At the LDA level, K2Li2TeS (Imma) shows a shear sound speed (polycrystalline) of 2.276 km/s and a θ_D from elastic constants of 261.3 K.